## magnesium hafnium nitride Mg3Hf2N4 (R-3m), wavelength: 633, thickness: 10
PBEsol results
redness a* less yellowness b*: 19